Simulation summary

According to PBEsol+DMFT, TiHf₂N₂ [R3̄m] has an electronic heat capacity coefficient γ of 4.020 mJ/(mol K²).
At the PBEsol+DMFT level, Ni₂B [P6₃/mmc] shows an electronic heat capacity coefficient γ of 5.175 mJ/(mol K²).
At the r²SCAN level, Co₃Zr₂Ge [R3̄m] shows an energy above hull of 119 meV/atom, a cohesive energy of 5.26 eV/atom, a states at Fermi level of 0.62 per eV per atom, an unenhanced Sommerfeld coefficient of 8.76 mJ/(mol K²) and a density of 8.52 g/cm³.
According to r²SCAN, CoPd8Zn2 [C2/m] has an energy above hull of 32 meV/atom, a cohesive energy of 3.92 eV/atom, a states at Fermi level of 0.60 per eV per atom, an unenhanced Sommerfeld coefficient of 15.7 mJ/(mol K²) and a density of 10.92 g/cm³.
At the r²SCAN level, IrRhCa₄ [C2/c] shows an energy above hull of 20 meV/atom, a cohesive energy of 3.83 eV/atom, a states at Fermi level of 0.39 per eV per atom, an unenhanced Sommerfeld coefficient of 5.46 mJ/(mol K²), a density of 4.84 g/cm³ and a formation energy with spin-orbit coupling of -0.322 eV/atom.
According to r²SCAN+rVV10, Mn₅Te₈ [P3̄m1] has an energy above hull of 16 meV/atom, a cohesive energy of 3.31 eV/atom, a states at Fermi level of 0.37 per eV per atom, an unenhanced Sommerfeld coefficient of 11.2 mJ/(mol K²), a density of 6.35 g/cm³ and a formation energy with spin-orbit coupling of -0.443 eV/atom.
According to r²SCAN, BiGa₂Sr₆ [Immm] has an energy above hull of 62 meV/atom, a cohesive energy of 2.57 eV/atom, a states at Fermi level of 0.48 per eV per atom, an unenhanced Sommerfeld coefficient of 10.17 mJ/(mol K²), a density of 4.20 g/cm³ and a formation energy with spin-orbit coupling of -0.486 eV/atom.
At the r²SCAN level, ordered Ag₂In₀.₅Ga₀.₅ [C2/m] shows an energy above hull of 72 meV/atom, a cohesive energy of 2.75 eV/atom, a states at Fermi level of 0.29 per eV per atom, an unenhanced Sommerfeld coefficient of 2.07 mJ/(mol K²) and a density of 9.15 g/cm³.
At the self-consistent phonons (a learned potential corrected by r²SCAN, on DFT's structure as the potential relaxed it when warm) level, Ca₂PF [Pmmn] shows a vibrational entropy at 300 K by SCPH in a potential corrected to r2SCAN of 109.2 J/(mol K), a vibrational free energy at 300 K by SCPH in a potential corrected to r2SCAN of -0.5 meV per atom, a volume at 300 K by SCPH in a potential corrected to r2SCAN of 21.51 Å³ per atom and an anharmonicity σ at 300 K by SCPH in a potential corrected to r2SCAN of 0.25.
At the r²SCAN+rVV10 level, PaIn₂LiTe₄ [P2/m] shows an energy above hull of 94 meV/atom, a cohesive energy of 3.66 eV/atom, a states at Fermi level of 0.15 per eV per atom, an unenhanced Sommerfeld coefficient of 2.80 mJ/(mol K²), a density of 6.38 g/cm³ and a formation energy with spin-orbit coupling of -0.691 eV/atom.
According to PBEsol+DMFT, Al₄RhIr(010) surface [C2/m] (5.4 Å thick film) has an electronic heat capacity coefficient γ of 9.324 mJ/(mol K²).
At the r²SCAN level, rammelsbergite (NiAs2) [Pnnm] shows an isochoric heat capacity (50 K) of 13.5 J/(mol K), an isochoric heat capacity (100 K) of 40.2 J/(mol K), an isochoric heat capacity (200 K) of 62.7 J/(mol K), an isochoric heat capacity (298 K) of 69.0 J/(mol K), an isochoric heat capacity (600 K) of 73.2 J/(mol K) and an isochoric heat capacity (1000 K) of 74.4 J/(mol K).